Simulation summary

[Meep, on r2SCAN with the gap of HSE06] NaI₃O₈ (P4̄): wire-grid extinction ratio at 193 nm = 46.4 dB, wire-grid transmittance at 193 nm = 27 %
[Meep, on r2SCAN with the gap of HSE06] CaDyTiNbO₄N₂ (Pc): wire-grid extinction ratio at 193 nm = 39.8 dB, wire-grid transmittance at 193 nm = 27 %